Crystal  Space group  Functional  Remark  Result
MoIrSi  Pnma, no. 62  r2SCAN  -  cell volume 170.0 Å³; number of formula units Z 4
RuAl2  Fm-3m, no. 225  r2SCAN  -  cell volume 197.2 Å³; number of formula units Z 4
Ca3Al2N4  C2/c  HSE06  -  cell volume (Z = 4) 476.3 Å³; volume per atom 13.23 Å³
Ca3Mn2O5  Immm, no. 71  PBEsol  -  cell volume 240.0 Å³; number of formula units Z 2
KNa2SbO4  I-42m  PET-OMAD-S (machine-learned potential)  -  cell volume 263.1 Å³; number of atoms in the cell 16
Ra4In7AlTe16  Pm  r2SCAN+rVV10  -  cell volume (28 atoms) 1100 Å³
GdLuO3  Pnma  PBE+U  -  cell volume 278.0 Å³; number of atoms in the cell 20
Hf5Pd  P4/mmm, no. 123  PBEsol  -  cell volume (Z = 1) 121.2 Å³; volume per atom 20.21 Å³
MgCd3S2Te2  Cm, no. 8  PET-MAD-S 1.6+D3(BJ) (machine-learned potential)  -  cell volume 458.9 Å³; number of formula units Z 2; volume per atom 28.68 Å³
AuMo6Te6  C2/m  r2SCAN+rVV10  -  cell volume 654.4 Å³; number of formula units Z 2; volume per atom 25.17 Å³
LiBC2O6  C2, no. 5  PBE0  -  cell volume (20 atoms) 219.0 Å³
vacancy-ordered double perovskite Rb2PdBr6  Fm-3m  optB86b-vdW  -  cell volume 1103 Å³; number of atoms in the cell 36
Y2PtAg  Fm-3m, no. 225  mBEEF  -  cell volume 355.5 Å³; number of atoms in the cell 16
Pd3Al2  I4/mmm, no. 139  r2SCAN  -  cell volume 143.0 Å³; number of atoms in the cell 10
TaTiSiGe  Pm, no. 6  LDA  -  cell volume (Z = 2) 119.9 Å³; volume per atom 14.98 Å³
TbRu2B2  I4/mmm, no. 139  SevenNet-l3i5 (machine-learned potential)  -  cell volume (10 atoms) 142.2 Å³
Ba3Zn2O5  Immm, no. 71  CHGNet 0.3.0 (machine-learned potential)  -  cell volume 348.0 Å³; number of atoms in the cell 20
Fe3CoPdNi7  Pmm2, no. 25  PBEsol  -  cell volume 132.0 Å³; number of atoms in the cell 12
Zn7S5SeTe  R3m  r2SCAN  -  cell volume (hexagonal axes) 890.6 Å³; number of formula units Z 3; volume per atom 21.20 Å³
LiAlVF6  P-31c  r2SCAN+U  -  cell volume (Z = 2) 180.7 Å³
K2AsTe2  Pnma  r2SCAN+rVV10  -  cell volume 1475 Å³; number of atoms in the cell 40
MnCoNi2  C2/m, no. 12  PBE  doubtful  cell volume (Z = 2) 90.98 Å³; volume per atom 11.37 Å³
Li2ZnGe  F-43m, no. 216  vdW-DF-cx  -  cell volume (16 atoms) 228.5 Å³; volume per atom 14.28 Å³
Hf2Ti5In5  C2/m, no. 12  r2SCAN  -  cell volume (24 atoms) 473.8 Å³